Computed values

formula; symmetry; method; remark; total magnetic moment per formula unit [μB]
BaPdBi2; P4/nmm; r2SCAN+rVV10; -; 0.00
Fe2NiAl; F-43m; r2SCAN meta-GGA; -; 5.07
V2O5; Pnma; r2SCAN+rVV10; -; 0.00
Ti4GaN2; P63/mmc; r2SCAN meta-GGA; -; 0.00
Sb2Te3; Pnma; r2SCAN+rVV10; -; 0.00
CoSeS; Pmn21; r2SCAN meta-GGA; -; 1.00
fluorite-type ScH2; Fm-3m; r2SCAN meta-GGA; -; 0.00
MnAl2; P4/nmm; r2SCAN meta-GGA; -; 0.00
Ce3Au3Sb4; I-43d; r2SCAN+rVV10; -; 1.0
NaPt2Au3; P6/mmm; r2SCAN meta-GGA; -; 0.00
La2MnN3; P1; r2SCAN meta-GGA; -; 1.5
Li4TaFe3O8; P2; PBE+U; another spin order may be lower; 4.99
Cu2CoSn; Fm-3m; TPSS; other calculations of this phase find no net moment; 1.36
Mg2ZnSe2S; Cmc21; r2SCAN+rVV10; -; 0.00
Fe2NiPd; P4/nmm; DFT (PBEsol); another spin order may be lower; 6.36
RbGdSeS; P2/m; DFT (PBEsol); another spin order may be lower; 7.0
Ca2Au2CoNiP4; C222; r2SCAN+rVV10; another spin order may be lower; 1.54
La2MnZnN; P4/mmm; HSE06 hybrid DFT; -; 0.00
SrCaMnBiO6; Cm; DFT (PBEsol); another spin order may be lower; 2.94
danburite (CaSi2B2O8); -; r2SCAN meta-GGA; -; 0.00
Tl2Hg3Te4; Pmc21; r2SCAN+rVV10; -; 0.00
α-NaFeO2; R-3m; DFT (PBEsol); not the ground state; 4.91
Bi2FeAlO6; R3; WC; other calculations of this phase find no net moment; 5.0
NdBO3; Pnma; r2SCAN meta-GGA; 4f moments left out; 0.00
Ti2PtAl3; P63/mmc; MS-B86bl; "doubtful; another spin order may be lower"; 2.18
LiAlS2; I-42d; r2SCANh; -; 0.00
Si3P4; C2/m; r2SCAN meta-GGA; -; 0.00
Sr3Ta5O15; P4/mbm; r2SCAN meta-GGA; -; 0.00
As2Te2S; R-3m; DFT-LDA; -; 0.00
Mn3CoNi2P3; Amm2; LDA (VWN); another spin order may be lower; 7.51
PdCrO4; I41md; r2SCAN meta-GGA; -; 2.00
BaRhFeO4; Pmmn; r2SCAN meta-GGA; -; 0.00